DFT results

tetragonal Y-Pd-Au compound YPd14Au (P4/mmm) was studied in r²SCAN, where its hull distance equals 13 meV/atom, its cohesive energy (E_coh) equals 4.29 eV per atom, its N(EF) equals 1.31 per eV per atom, its unenhanced Sommerfeld coefficient γ equals 49.3 mJ/(mol K²), its density equals 11.8 g/cm3 and its SOC-corrected formation energy equals -0.232 eV per atom. Within r²SCAN, monoclinic NaYb(SO4)F (C2/c) is found to have a hull distance of 155 meV/atom, a cohesive energy (E_coh) of 4.70 eV per atom, a N(EF) of 0.21 per eV per atom, an unenhanced Sommerfeld coefficient γ of 4.00 mJ/(mol K²), a density of 4.46 g/cm3 and a SOC-corrected formation energy of -2.400 eV per atom. Within r²SCAN, tetragonal La-Pd-Pt-Zn compound La2PdPt3Zn4 (P-4m2) is found to have a hull distance of 26 meV/atom, a cohesive energy (E_coh) of 4.34 eV per atom, a N(EF) of 0.42 per eV per atom, an unenhanced Sommerfeld coefficient γ of 10.0 mJ/(mol K²), a density of 10.64 g/cm3 and a SOC-corrected formation energy of -0.829 eV per atom. hexagonal Zr-Bi compound Zr5Bi (P-62m) was studied in r²SCAN, where its hull distance equals 115 meV/atom, its cohesive energy (E_coh) equals 5.22 eV per atom, its N(EF) equals 1.10 per eV per atom, its unenhanced Sommerfeld coefficient γ equals 15.54 mJ/(mol K²), its density equals 7.86 g/cm3 and its SOC-corrected formation energy equals -0.081 eV per atom. tetragonal Ca-Zn-Ga-Al compound Ca2Zn3Ga4Al (P-4m2) was studied in r²SCAN, where its hull distance equals 8 meV/atom, its cohesive energy (E_coh) equals 2.77 eV per atom, its N(EF) equals 0.29 per eV per atom, its unenhanced Sommerfeld coefficient γ equals 6.8 mJ/(mol K²) and its density equals 5.13 g/cm3. La3NiIr2Zn3 (P-62m) was studied in r²SCAN, where its hull distance equals 15 meV/atom, its cohesive energy (E_coh) equals 4.47 eV per atom, its N(EF) equals 0.60 per eV per atom, its unenhanced Sommerfeld coefficient γ equals 12.78 mJ/(mol K²), its density equals 9.51 g/cm3 and its SOC-corrected formation energy equals -0.554 eV per atom. orthorhombic Sc-Mg-Ni compound Sc2MgNi2 (Immm) was studied in r²SCAN, where its hull distance equals 43 meV/atom, its cohesive energy (E_coh) equals 4.15 eV per atom, its N(EF) equals 0.73 per eV per atom, its unenhanced Sommerfeld coefficient γ equals 8.55 mJ/(mol K²) and its density equals 4.54 g/cm3. Within r²SCAN, Nb4ZnGa (P4/mcc) is found to have a hull distance of 75 meV/atom, a cohesive energy (E_coh) of 5.18 eV per atom, a N(EF) of 0.66 per eV per atom, an unenhanced Sommerfeld coefficient γ of 9.36 mJ/(mol K²) and a density of 8.31 g/cm3.